{"compound": "monoclinic hafnium oxide", "space_group": "P21/c", "system": "Nb–S complex (Nb(Hf)–S(O))", "method": "DFT (r2SCAN)", "remark": "Nb_Hf–S_O(+7) may not be converged; a level of Nb_Hf–S_O may be missing", "metastable ε(7+/6+) − Ev [eV]": 0.35}